Simulation summary

- SrAg2PdCl6 (space group P1): r2SCAN+rVV10 shifted to the HSE06 gap calculated absorption edge offset above E_g 0.04 eV, optical absorption edge at 10 μm⁻¹ (direct transitions only) 2.73 eV, α_dir(589 nm) 0.00 per μm, ideal solar cell efficiency η (thickness L = 0.5 μm, direct absorption) 11.4 %
- RbNbF₅ (space group C2/c): r2SCAN shifted to the HSE06 gap calculated absorption edge offset above E_g 0.02 eV, optical absorption edge at 10 μm⁻¹ (direct transitions only) 2.30 eV, α_dir(589 nm) 0.00 per μm, ideal solar cell efficiency η (thickness L = 0.5 μm, direct absorption) 10.5 %
- Cs2MnRhS4 (space group C2/c): r2SCAN+rVV10 shifted to the HSE06 gap calculated absorption edge offset above E_g 0.08 eV, optical absorption edge at 10 μm⁻¹ (direct transitions only) 1.26 eV, α_dir(589 nm) 12 per μm, ideal solar cell efficiency η (thickness L = 0.5 μm, direct absorption) 26.3 %
- CsNaPuBr6 (space group P-31c): r2SCAN+rVV10 shifted to the HSE06 gap calculated absorption edge offset above E_g 0.09 eV, optical absorption edge at 10 μm⁻¹ (direct transitions only) 3.04 eV, α_dir(589 nm) 0.00 per μm, ideal solar cell efficiency η (thickness L = 0.5 μm, direct absorption) 10.9 %
- YAgPuS4 (space group Imma): r2SCAN+rVV10 shifted to the HSE06 gap calculated absorption edge offset above E_g 0.19 eV, optical absorption edge at 10 μm⁻¹ (direct transitions only) 2.16 eV, α_dir(589 nm) 6.9 per μm, ideal solar cell efficiency η (thickness L = 0.5 μm, direct absorption) 24.6 %
- Cs₂NbCl₅F (space group I4mm): r2SCAN+rVV10 shifted to the HSE06 gap calculated absorption edge offset above E_g 1.05 eV, optical absorption edge at 10 μm⁻¹ (direct transitions only) 3.15 eV, α_dir(589 nm) 0.00 per μm, ideal solar cell efficiency η (thickness L = 0.5 μm, direct absorption) 1.8 %
- VTeI (space group P2₁/m): r2SCAN+rVV10 shifted to the HSE06 gap calculated absorption edge offset above E_g 0.08 eV, optical absorption edge at 10 μm⁻¹ (direct transitions only) 1.56 eV, α_dir(589 nm) 25 per μm, ideal solar cell efficiency η (thickness L = 0.5 μm, direct absorption) 28.9 %
- Na₄USe₅ (space group I4/m): r2SCAN+rVV10 shifted to the HSE06 gap calculated absorption edge offset above E_g 0.11 eV, optical absorption edge at 10 μm⁻¹ (direct transitions only) 1.83 eV, α_dir(589 nm) 37 per μm, ideal solar cell efficiency η (thickness L = 0.5 μm, direct absorption) 27.0 %
- WOCl₃ (space group P4₂/mnm): r2SCAN+U+rVV10 shifted to the HSE06 gap calculated absorption edge offset above E_g 0.67 eV, optical absorption edge at 10 μm⁻¹ (direct transitions only) 2.82 eV, α_dir(589 nm) 0.56 per μm, ideal solar cell efficiency η (thickness L = 0.5 μm, direct absorption) 9.7 %
- KBi (space group P2₁/c): r2SCAN+rVV10 shifted to the HSE06 gap calculated absorption edge offset above E_g 0.07 eV, optical absorption edge at 10 μm⁻¹ (direct transitions only) 1.38 eV, α_dir(589 nm) 38 per μm, ideal solar cell efficiency η (thickness L = 0.5 μm, direct absorption) 25.4 %
- LuCmTe3 (space group Cmcm): r2SCAN+rVV10 shifted to the HSE06 gap calculated absorption edge offset above E_g 0.83 eV, optical absorption edge at 10 μm⁻¹ (direct transitions only) 2.01 eV, α_dir(589 nm) 11 per μm, ideal solar cell efficiency η (thickness L = 0.5 μm, direct absorption) 8.8 %
- Na4Sr2GeP4 (space group Cc): r2SCAN+rVV10 shifted to the HSE06 gap calculated absorption edge offset above E_g 0.21 eV, optical absorption edge at 10 μm⁻¹ (direct transitions only) 2.61 eV, α_dir(589 nm) 4.0 per μm, ideal solar cell efficiency η (thickness L = 0.5 μm, direct absorption) 27.6 %
- BaCa₂Ti₂H₁₄ (space group I4/mmm): r2SCAN shifted to the HSE06 gap calculated absorption edge offset above E_g 1.00 eV, optical absorption edge at 10 μm⁻¹ (direct transitions only) 3.30 eV, α_dir(589 nm) 0.00 per μm, ideal solar cell efficiency η (thickness L = 0.5 μm, direct absorption) 1.5 %
- Cs₂NiU₃O₁₂ (space group R3̄m): r2SCAN+U shifted to the HSE06 gap calculated absorption edge offset above E_g 0.10 eV, optical absorption edge at 10 μm⁻¹ (direct transitions only) 2.64 eV, α_dir(589 nm) 0.00 per μm, ideal solar cell efficiency η (thickness L = 0.5 μm, direct absorption) 13.8 %
- Na₄Ni₅O₁₀ (space group P1̄): r2SCAN+U shifted to the HSE06 gap calculated absorption edge offset above E_g 0.05 eV, optical absorption edge at 10 μm⁻¹ (direct transitions only) 2.53 eV, α_dir(589 nm) 5.0 per μm, ideal solar cell efficiency η (thickness L = 0.5 μm, direct absorption) 21.0 %
- La2ThS5 (space group Pnma): r2SCAN shifted to the HSE06 gap calculated absorption edge offset above E_g 0.67 eV, optical absorption edge at 10 μm⁻¹ (direct transitions only) 3.55 eV, α_dir(589 nm) 0.00 per μm, ideal solar cell efficiency η (thickness L = 0.5 μm, direct absorption) 6.8 %
- Rb2SrU2S7 (space group I4/mmm): r2SCAN+rVV10 shifted to the HSE06 gap calculated absorption edge offset above E_g 0.20 eV, optical absorption edge at 10 μm⁻¹ (direct transitions only) 2.37 eV, α_dir(589 nm) 0.81 per μm, ideal solar cell efficiency η (thickness L = 0.5 μm, direct absorption) 19.4 %
- C18H12Br2S4 (space group P21/c): r2SCAN+rVV10 shifted to the HSE06 gap calculated absorption edge offset above E_g 0.24 eV, optical absorption edge at 10 μm⁻¹ (direct transitions only) 2.50 eV, α_dir(589 nm) 0.00 per μm
- Na₂Se₃ (space group Pnma): r2SCAN shifted to the HSE06 gap calculated absorption edge offset above E_g 1.14 eV, optical absorption edge at 10 μm⁻¹ (direct transitions only) 2.61 eV, α_dir(589 nm) 0.40 per μm, ideal solar cell efficiency η (thickness L = 0.5 μm, direct absorption) 10.9 %
- Rb₂TcI₄Br₂ (space group C2/m): r2SCAN+rVV10 shifted to the HSE06 gap calculated absorption edge offset above E_g 0.33 eV, optical absorption edge at 10 μm⁻¹ (direct transitions only) 2.39 eV, α_dir(589 nm) 0.043 per μm, ideal solar cell efficiency η (thickness L = 0.5 μm, direct absorption) 15.1 %
- NaMn(CN)₃ (space group R3̄): r2SCAN shifted to the HSE06 gap calculated absorption edge offset above E_g 0.07 eV, optical absorption edge at 10 μm⁻¹ (direct transitions only) 2.47 eV, α_dir(589 nm) 0.00 per μm, ideal solar cell efficiency η (thickness L = 0.5 μm, direct absorption) 17.6 %
- Rb2MoI2Br4 (space group C2/m): r2SCAN+U+rVV10 shifted to the HSE06 gap calculated absorption edge offset above E_g 0.54 eV, optical absorption edge at 10 μm⁻¹ (direct transitions only) 2.22 eV, α_dir(589 nm) 1.7 per μm, ideal solar cell efficiency η (thickness L = 0.5 μm, direct absorption) 18.6 %
- CaPu2Se4 (space group I-42d): r2SCAN shifted to the HSE06 gap calculated absorption edge offset above E_g 0.13 eV, optical absorption edge at 10 μm⁻¹ (direct transitions only) 2.31 eV, α_dir(589 nm) 0.00 per μm, ideal solar cell efficiency η (thickness L = 0.5 μm, direct absorption) 16.3 %
- Na₃ErSc₂Se₆ (space group C2/m): r2SCAN shifted to the HSE06 gap (remark: 4f levels left out) calculated absorption edge offset above E_g 0.75 eV, optical absorption edge at 10 μm⁻¹ (direct transitions only) 3.21 eV, α_dir(589 nm) 0.00 per μm, ideal solar cell efficiency η (thickness L = 0.5 μm, direct absorption) 2.5 %